Within DFT-r2SCAN, Ca2BeSc2N4 (I4/mmm, tetragonal) is found to have a volume of the conventional unit cell (18 atoms) of 231.1 Å³.
Li2Sc2TeSe3 (R3m, rhombohedral) was studied in DFT-PBEsol, where its volume of the conventional unit cell (hexagonal axes) equals 652.7 Å³ and its number of formula units Z equals 3.
A15 V3Al was studied in HISS, where its volume of the conventional unit cell equals 106.4 Å³ and its number of atoms in the cell equals 8.
simple cubic Sb was studied in RPBE+D3, where its volume of the conventional unit cell equals 29.34 Å³ and its number of atoms in the cell equals 1.
zinc-blende InN was studied in DFT-PBE, where its volume of the conventional unit cell (Z = 4) equals 128.0 Å³.
Within DFT-r2SCAN, Sc2Nb3Si4 (P21/c, monoclinic) is found to have a volume of the conventional unit cell (18 atoms) of 302.2 Å³.
Within rev-vdW-DF2, GaB3N2P2 (P3m1, trigonal) is found to have a volume of the conventional unit cell (Z = 1) of 112.7 Å³.
Within DFT-r2SCAN, Hf2CuP (P21/m) is found to have a volume of the conventional unit cell (Z = 2) of 131.3 Å³.
orthorhombic InS (Pnnm, orthorhombic) was studied in HSE06+D3, where its volume of the conventional unit cell equals 181.4 Å³ and its number of formula units Z equals 4.
Ba4Nb12O19 (Cmmm, orthorhombic) was studied in DFT-r2SCAN, where its volume of the conventional unit cell equals 935.9 Å³, its number of formula units Z equals 2 and its volume per atom equals 13.37 Å³.
Within DFT-PBEsol, NdSCl (P4/nmm, tetragonal) is found to have a volume of the conventional unit cell of 128.9 Å³ and a number of atoms in the cell of 6.
NbV2O6 (C2/m, monoclinic) was studied in r2SCAN+U, where its volume of the conventional unit cell equals 885.6 Å³, its number of formula units Z equals 8 and its volume per atom equals 12.30 Å³.
Within DFT-PBEsol, TaNbC2 (P4/nmm, tetragonal) is found to have a volume of the conventional unit cell of 87.84 Å³ and a number of atoms in the cell of 8.
Ag2InGaS4 (I-4, tetragonal) was studied in PET-OMAD-S (machine-learned potential), where its volume of the conventional unit cell equals 358.3 Å³ and its number of formula units Z equals 2.
Within r2SCAN+U+rVV10, CoOCl (Pmmn, orthorhombic) is found to have a volume of the conventional unit cell of 93.54 Å³ and a number of formula units Z of 2.
Nb4ZnC2S (P-6m2, hexagonal) was studied in SevenNet-0 (machine-learned potential), where its volume of the conventional unit cell equals 116.6 Å³ and its number of formula units Z equals 1.
Within vdW-DF3-opt1, HfTa6P4 (P-6m2, hexagonal) is found to have a volume of the conventional unit cell of 175.9 Å³ and a number of atoms in the cell of 11.
Within SevenNet-l3i5 (machine-learned potential), CaLaZn (I4mm, tetragonal) is found to have a volume of the conventional unit cell of 185.3 Å³, a number of atoms in the cell of 6 and a volume per atom of 30.88 Å³.
GaAl5Sb4As2 (Pm, monoclinic) was studied in DFT-PBE, where its volume of the conventional unit cell (12 atoms) equals 334.1 Å³ and its volume per atom equals 27.84 Å³.
Within DFT-PBEsol, CoPtPd (P3m1, trigonal) is found to have a volume of the conventional unit cell (3 atoms) of 40.72 Å³.
Within DFT-r2SCAN, LiPr2(CN2)2F3 (C2/c, monoclinic) is found to have a volume of the conventional unit cell of 591.4 Å³ and a number of formula units Z of 4.
Within DFT-PBE, LaCrO3 (P63/mmc, hexagonal) is found to have a volume of the conventional unit cell (10 atoms) of 143.1 Å³.
Within DFT-r2SCAN, MoO (Pm-3m, cubic) is found to have a volume of the conventional unit cell of 69.90 Å³, a number of atoms in the cell of 6 and a volume per atom of 11.65 Å³.
Within MS0, CaZnSbH (P3m1, trigonal) is found to have a volume of the conventional unit cell (Z = 1) of 78.43 Å³ and a volume per atom of 19.61 Å³.